Bi₂CuO₄ (space group Pbam, orthorhombic); r2SCAN+rVV10; conventional cell volume: 451.1 Å³; number of atoms in the cell: 28
Bi2MnFeO6 (space group R3); PBEsol; unit-cell volume (hexagonal axes, 30 atoms): 350.4 Å³; volume per atom: 11.68 Å³